Simulation summary

| compound | space group | case | theory | remark | result |
|---|---|---|---|---|---|
| Ta3Nb2In | C2/m, no. 12 | - | r2SCAN meta-GGA | - | mean Bader basin volume V_Bader of Ta 18.5 Å³; mean Bader basin volume V_Bader of Nb 17.7 Å³; mean Bader basin volume V_Bader of In 20.6 Å³ |
| Co2In3 | P-3m1, no. 164 | - | PET-OMat-S (machine-learned potential) | without LO-TO splitting | highest-frequency Γ mode without LO–TO splitting 216 cm-1 |
| Ba2N2Te | C2/m | - | DFT (PBEsol) | - | mean atomic volume 27 A^3/atom |
| V2GaC | P63/mmc | +3.6% uniaxial strain along [11-20] | HISS | - | lowest q = 0 optical phonon frequency ν_opt (minus sign if imaginary) 105.1 cm-1 |
| a-BN:H (45 at.% B, 45 at.% N and 10 at.% H, 3.070 g/cm3) | - | - | r²SCAN+rVV10 | a learned potential made the glass; the glass is under strong stress | ε∞ 4.84; static permittivity εs 8.61 |
| Ca2Co2Rh3B4 | Fmmm | - | r2SCAN meta-GGA | metallic, and in good metals electrons carry most of the heat | Wiedemann–Franz electronic thermal conductivity at 300 K 21 W/(m·K); K/μ 1.75; compressional wave velocity 6.76 km/s; S-wave velocity VS 3.85 km/s; average sound velocity 4.28 km/s; Debye temperature (ΘD) 547 K; theoretical minimum κL 1.5 W/(m·K) |
| Ti5TaN6 | P63/mmc, no. 194 | double counting: following, bands: r2scan, kelvin: 600 | r²SCAN+DMFT at 600 K | - | magnetic-ion character at the poorer band edge in DMFT, set to 0 if gapless or if a wide band determines the gap 0.00 % |
| Sr8Mn2FeN8 | C2/m | - | r2SCAN meta-GGA | - | elastic tensor component C44 36.4 GPa; elastic tensor component C55 30.3 GPa; elastic tensor component C66 36.1 GPa; elastic tensor component C15 10.1 GPa; elastic tensor component C25 -4.5 GPa; elastic tensor component C35 6.0 GPa |
| BaCa2LaIr | P4/mmm, no. 123 | - | r²SCAN+rVV10 | - | calculated E_gap 0.0 eV |
| Fm-3m Co2FeAl(110) on Pnma GdScO3(001) | - | - | r²SCAN+rVV10 | this method failed a lab check: work of separation | work of separation 1.68 J m⁻² |
| HfTi3C2 | P-3m1 | - | r2SCAN meta-GGA | - | shear modulus G 51.2 GPa; Young's modulus (Y) 137 GPa; Poisson ratio 0.34; ρ 6.79 g/cm^3; hydrostatic bulk modulus 141 GPa; Ranganathan–Ostoja-Starzewski anisotropy index 24 |
| CaMg2Zn12GeF32 | C2, no. 5 | - | r²SCAN+rVV10 | - | calculated E_gap 3.5 eV |
| C6H8Cl2N2O2Zn | Pc | - | r²SCAN+rVV10 | - | pressure derivative of the band gap -25.4 meV/GPa; calculated volume deformation potential of the band gap aV 0.40 eV; calculated V(∂Eg^dir/∂V) 0.46 eV; hydrostatic bulk modulus 15.8 GPa |
| Zr9O2N4 | P-3c1, no. 165 | - | r2SCAN meta-GGA | - | ⟨v_F²⟩^(1/2) 0.34 ×10⁶ m/s; electron–phonon coupling-weighted log-average phonon energy ħω_log 26 meV; Allen–Dynes root-mean-square phonon frequency ω2 33 meV; λ⟨(ħω)²⟩ 470 meV²; λ-weighted median phonon energy 23 meV; high-energy cut-off of the phonon spectrum 70 meV |
| theta-Al2O3 | C2/m | Si on Al's site next to interstitial H | HSE06 hybrid DFT | - | magnetic moment (q = +2) 0 μB; magnetic moment (q = 0) 0 μB |
| ThOI | R-3m, no. 166 | - | r²SCAN+rVV10 | - | convex hull distance ΔE_hull 3 meV/atom; cohesive energy per atom 6.29 eV atom⁻¹; ρ 7.89 g/cm^3; formation enthalpy with spin-orbit coupling -2.724 eV atom⁻¹ |